Simulation summary

Sr₂₃HgZr₄O₃₂ (Cmmm, No. 65) / PBE0 / unit-cell volume 2066 Å³ / number of formula units Z 2